TlHoSe₂ in R3̄m / HSE06+D3 / volume of the conventional unit cell (hexagonal axes) 326.4 Å³ / number of formula units Z 3
TiBiAl2O6 in R3 / DFT-PBE / volume of the conventional unit cell (hexagonal axes, Z = 3) 319.1 Å³